* Si2ON2 (Cmc21, no. 36), Nb incorporated on the Si sublattice (NbSi): hybrid DFT (HSE06) E_ZPL (electron capture, initial charge +1) 3.58 eV, relaxation energy E_rel (electron capture, initial charge +1) 0.91 eV, mean energy of the phonons coupled to electron capture by a center of charge +1 109 meV, lower bound on the HR factor for electron capture at charge +1 8.3, classical energy barrier to non-radiative electron capture by the defect in charge state +1 1.97 eV, peak emission energy E_em for electron capture at charge +1 (if radiative) 2.67 eV
* Bi2Te3 (Fmm2, no. 42), valence-band holes: r2SCAN+SOC (remark: The undoped crystal's own electrons and holes change the coefficient by 10 μV/K or more up to 10¹⁹ per cm³ at 300 K, up to 10²⁰ at 600 K and up to 10²⁰ at 900 K, and the second set's often at heavier doping and lower temperature too. Those values, of which some even have their sign reversed, hang on the gap, and on giving electrons and holes the same relaxation time. r2SCAN usually makes a gap too narrow. HSE06 gives these bands a gap of 0.17 eV) (S²σ/τ)_max at room temperature 15 ×10¹⁰ W/(m K² s), (S²σ/τ)_max at T = 600 K 34 ×10¹⁰ W/(m K² s), (S²σ/τ)_max at T = 900 K 56 ×10¹⁰ W/(m K² s)
* LaCuSnSe3 (P21/m, no. 11): r2SCAN+SOC (remark: The undoped crystal's own electrons and holes change the coefficient by 10 μV/K or more up to 10¹⁸ per cm³ at 900 K, and the second set's often at heavier doping and lower temperature too. Those values hang on the gap, and on giving electrons and holes the same relaxation time. r2SCAN usually makes a gap too narrow) Seebeck coefficient at zero doping and T = 600 K -196 μV K⁻¹, Seebeck coefficient at zero doping and T = 900 K -200 μV K⁻¹
* KAlP4O12 (C2/m, no. 12): DFT (r2SCAN) band-gap shift per unit pressure 32.2 meV/GPa, theoretical hydrostatic deformation potential of the gap (dE_g/dlnV) -1.63 eV, theoretical a_V (lowest direct gap) -1.63 eV, bulk modulus B 50.7 GPa
* CuAl3P2Se2 (P-4m2, no. 115): DFT (r2SCAN) highest phonon frequency ω_max 485 cm-1, highest Γ-point LO phonon wavenumber 485 cm-1, average phonon frequency 247 cm-1, Θ_D from the first moment of the phonon DOS 474 K, width of the largest phonon bandgap 0 cm-1, zero-point vibrational energy 46.0 meV/atom
* Li2Ba2ZrS5 (C2/m), (010) surface, 4.0 Å film: HISS+SOC surface electron affinity (EA) 2.44 eV
* Fe3Co2 (P4/mmm): DFT (r2SCAN) bare intraband plasma frequency ħω_p 6.41 eV, minimum unscreened plasma energy over polarizations 6.32 eV, energy of the lowest plasmon mode 8.88 eV, plasmonic quality factor −ε_1/ε_2 at 633 nm 0.02, total solar absorptance of an opaque surface 38 %, T_vis of a 10 nm film 24 %
* C12H12N10NiO4S2 (P-1, no. 2): r2SCAN+rVV10 electron DOS effective mass 8.5 m_0, effective density of states in the conduction band at room temperature 6.2e+20 cm⁻³, gap to the next-higher conduction band in the same spin channel 0.21 eV, energy separation to the opposite-spin conduction band minimum 0.00 eV, m_h 15 m_0, m*_DOS,h 9.0 m_0
* a-LaSrOx (La:Sr = 50:50): r2SCAN+rVV10 (remark: a learned potential made the glass) high-frequency dielectric constant ε_∞ 3.77, static dielectric constant κ 19.8
* film of ilmenite-type CaSnO3(10-14) on cubic La2O3(110): r2SCAN+rVV10 ideal work of separation 1.51 J m⁻², shortest film–substrate distance 2.05 Å, interface dipole 1.90 eV
* Ca4Ag2Ge (R-3m): DFT (r2SCAN) Drude plasma frequency 3.22 eV, rms band velocity at the Fermi level 6.41 ×10⁵ m/s, bulk resistivity × electron mean free path 31.4 ×10⁻¹⁶ Ω m², minimum plasma energy ħω_p 3.13 eV, largest principal value of ω_p 3.40 eV, resistivity scaling figure of merit ρλ for the best axis 29.0 ×10⁻¹⁶ Ω m²
* rhombohedral GaF3, Ge incorporated on the Ga sublattice (GeGa): r2SCAN with HSE06 band edges zero-phonon energy for hole capture at a centre of charge -1 6.27 eV, Franck-Condon shift d_FC for capture of a hole by a center of charge -1 2.02 eV, mean phonon energy E_ph for capture of a hole by the -1 charge state 55 meV, lower limit on the Huang–Rhys factor for hole capture by a center of charge -1 36.6, classical hole capture barrier (q = -1) 2.24 eV, peak emission energy E_em for hole capture at charge -1 (if radiative) 4.25 eV
* Y3Mg3AgAl2 (P-62m, no. 189): DFT (r2SCAN) bulk modulus K 61 GPa
* film of W2C(010) on BAs(110): r2SCAN+rVV10 shortest film–substrate distance 1.60 Å, interface dipole -0.56 eV
* SrSiO3 (Pna21): DFT (r2SCAN) average self-force constant of Sr 126 N/m, average self-force constant of Si 755 N/m, average self-force constant of O 305 N/m
* Mg3Zn3S2Te3Se (Cm, no. 8), uniaxially strained by +1% along [010]: DFT-PBEsol (remark: without LO-TO splitting) ω_max(Γ) 324 cm-1